Simulation summary

Cs<sub>3</sub>TaO<sub>8</sub> in I-42m by PET-OMat-S (machine-learned potential) → unit cell volume 480.5 Å³, number of formula units Z 2
BaCuSeF in P4/nmm by PBEsol → cell volume (Z = 2) 157.0 Å³